DFT results

According to SevenNet-l3i5 (machine-learned potential), MnGaAl (P4_2/mmc) has a volume of the unit cell (Z = 2) of 95.61 Å³ and a volume per atom of 15.94 Å³.

According to DFT (PBE), SrNi2B2C (I4/mmm) has a unit-cell volume (12 atoms) of 140.9 Å³.

According to DFT (r2SCAN), LaYCu2Hf4N8 (Amm2) has a unit cell volume of 394.8 Å³ and a number of atoms in the cell of 32.

At the DFT (r2SCAN) level, TmTaC2 (R-3m) shows a unit-cell volume (hexagonal axes, Z = 3) of 152.6 Å³.

According to mBEEF, L12 Ni3Sn (Pm-3m) has a cell volume (4 atoms) of 49.72 Å³ and a volume per atom of 12.43 Å³.

According to MS-B86bl, Ag4SrSb2 (R-3m) has a unit cell volume (hexagonal axes) of 493.7 Å³ and a number of atoms in the cell of 21.

At the DFT (r2SCAN) level, NaRb2TlF6 (R-3) shows a volume of the conventional unit cell (hexagonal axes) of 510.1 Å³ and a number of atoms in the cell of 30.

According to r2SCAN+rVV10, K9Sb3H5F (P4mm) has a unit cell volume (18 atoms) of 465.3 Å³.

At the DFT (r2SCAN) level, TaAlW2Mo2 (I4/mmm) shows a cell volume (Z = 4) of 382.3 Å³ and a volume per atom of 15.93 Å³.

At the optB88-vdW level, K2O (P4_2/mnm) shows a unit-cell volume (6 atoms) of 153.6 Å³.

According to DFT (PBEsol), Sc3Ru2Co (P4/mmm) has a unit cell volume of 92.60 Å³ and a number of formula units Z of 1.

According to r2SCAN+rVV10, Ni31Si12 (P321) has a unit cell volume (43 atoms) of 454.5 Å³.

At the hybrid DFT (HSE06) level, chalcopyrite CuAlS2 shows a volume of the unit cell of 298.8 Å³, a number of atoms in the cell of 16 and a volume per atom of 18.68 Å³.

At the HSEsol level, RbBaP (P6_3/mmc) shows a cell volume V (Z = 2) of 188.6 Å³.

According to DFT (r2SCAN), InGa5P6 (R3) has a unit cell volume (hexagonal axes, 36 atoms) of 759.6 Å³.

According to hybrid DFT (HSE06), LiScPdSn (F-43m) has a unit-cell volume of 272.6 Å³ and a number of atoms in the cell of 16.